Experiment gives PbS (Fm-3m) a cohesive energy of 135.9 kcal/mol, or 2.947 eV per atom (NaCl type). galena (lead(II) sulfide) (space group Fm-3m) (on the r2SCAN+rVV10 structure) was studied in AFQMC, where its E_coh equals 3.78 eV atom⁻¹.